D022 titanium trialuminide by PET-OMat-S (machine-learned potential) => volume of the unit cell 126.7 Å³, number of atoms in the cell 8
Fe (elemental iron) [I4/mmm] by PBEsol => cell volume (2 atoms) 20.33 Å³